{"compound": "BaPdIn2Sn", "space_group": "I4mm, #107", "method": "r²SCAN", "volume [Å³ per atom]": 27}
{"compound": "PbTiO3 (0 1 1) surface", "space_group": "P21/m, #11", "system": "Pb termination above O", "method": "r²SCAN", "Pb surface-atom displacement along the outward normal, referenced to the slab center [Å]": -0.06}
{"compound": "BaSnS3", "space_group": "Pnma, #62", "system": "sulfur monovacancy, crystallographic site 4c, frac. coords. [0.34, 0.25, 0.5]", "method": "DD-RSH-CAM", "remark": "further charges may be stable", "charge-state transition level (2+/0) referenced to the VBM [eV]": 1.52, "charge-state transition level (2+/0) under the CBM [eV]": 0.50}
{"compound": "Nb6TcBi", "space_group": "Pm-3", "method": "r²SCAN", "density ρ [g/cm3]": 9.85, "E_coh [eV atom⁻¹]": 5.95, "density of states at the Fermi energy [per eV per atom]": 0.584}